{"compound": "β-gold monoselenide (AuSe)", "space_group": "C2/m, No. 12", "method": "DFT-r2SCAN", "distance to the convex hull [meV/atom]": 39, "E_coh [eV/atom]": 3.07, "N(EF) [per eV per atom]": 0.11, "γ_band [mJ/(mol K²)]": 0.52, "D_calc [g/cm^3]": 9.64, "formation energy per atom including spin-orbit coupling [eV/atom]": -0.080, "expt.": "formation enthalpy -7.9 kJ/mol (monoclinic, 298 K)"}
{"compound": "CuInW₂O₈", "space_group": "C2/c, No. 15", "method": "DFT-r2SCAN", "vibrational entropy at 50 K [J/(mol K)]": 19, "vibrational entropy at 100 K [J/(mol K)]": 67, "vibrational entropy at 200 K [J/(mol K)]": 164, "vibrational entropy at 298 K [J/(mol K)]": 246, "vibrational entropy at 600 K [J/(mol K)]": 424, "vibrational entropy at 1000 K [J/(mol K)]": 568}
{"compound": "Fe₇SnAl₄", "space_group": "P-3m1, No. 164", "method": "PBEsol+DMFT", "Sommerfeld coefficient [mJ/(mol K²)]": 125.2}
{"compound": "Fe₅SbAs₃", "space_group": "Imm2, No. 44", "method": "PBEsol+DMFT", "Sommerfeld coefficient [mJ/(mol K²)]": 91.26}
{"compound": "calcium ferrate(IV) (CaFeO3)", "space_group": "R-3c, No. 167", "method": "r2SCAN+U", "distance to the convex hull [meV/atom]": 9, "N(EF) [per eV per atom]": 0.11, "γ_band [mJ/(mol K²)]": 1.35, "D_calc [g/cm^3]": 4.46}
{"compound": "RhIr2O6", "space_group": "P321", "method": "DFT-r2SCAN", "distance to the convex hull [meV/atom]": 93, "E_coh [eV/atom]": 4.96, "N(EF) [per eV per atom]": 0.48, "γ_band [mJ/(mol K²)]": 10.17, "D_calc [g/cm^3]": 10.38, "formation energy per atom including spin-orbit coupling [eV/atom]": -0.905}
{"compound": "V₇Fe₆", "space_group": "R-3m, No. 166", "method": "PBEsol+DMFT", "Sommerfeld coefficient [mJ/(mol K²)]": 80.22}
{"compound": "Mn(SO₂)₂(AsF₆)₂", "space_group": "Fdd2, No. 43", "method": "r2SCAN+U", "isochoric heat capacity CV at T = 50 K [J/(mol K)]": 134, "isochoric heat capacity CV at T = 100 K [J/(mol K)]": 223, "isochoric heat capacity CV at T = 200 K [J/(mol K)]": 338, "isochoric heat capacity CV at T = 298 K [J/(mol K)]": 401, "isochoric heat capacity CV at T = 600 K [J/(mol K)]": 479, "isochoric heat capacity CV at T = 1000 K [J/(mol K)]": 506}
{"compound": "ScCuSi₂", "space_group": "Cmcm, No. 63", "method": "DFT-r2SCAN", "distance to the convex hull [meV/atom]": 88, "E_coh [eV/atom]": 4.78, "N(EF) [per eV per atom]": 0.18, "γ_band [mJ/(mol K²)]": 1.76, "D_calc [g/cm^3]": 4.46}
{"compound": "La2Mg3Cu2", "space_group": "C2/m", "method": "DFT-r2SCAN", "distance to the convex hull [meV/atom]": 29, "E_coh [eV/atom]": 3.11, "N(EF) [per eV per atom]": 0.50, "γ_band [mJ/(mol K²)]": 8.26, "D_calc [g/cm^3]": 4.76}
{"compound": "Rh₄IrCu", "space_group": "C2/m, No. 12", "method": "DFT-r2SCAN", "distance to the convex hull [meV/atom]": 70, "E_coh [eV/atom]": 5.41, "N(EF) [per eV per atom]": 1.20, "γ_band [mJ/(mol K²)]": 17.04, "D_calc [g/cm^3]": 13.64, "formation energy per atom including spin-orbit coupling [eV/atom]": 0.048}
{"compound": "TaOBr3", "space_group": "C2/m", "method": "r2SCAN+rVV10", "isochoric heat capacity CV at T = 50 K [J/(mol K)]": 48.0, "isochoric heat capacity CV at T = 100 K [J/(mol K)]": 79.5, "isochoric heat capacity CV at T = 200 K [J/(mol K)]": 104.5, "isochoric heat capacity CV at T = 298 K [J/(mol K)]": 113.5, "isochoric heat capacity CV at T = 600 K [J/(mol K)]": 121.0, "isochoric heat capacity CV at T = 1000 K [J/(mol K)]": 123.5}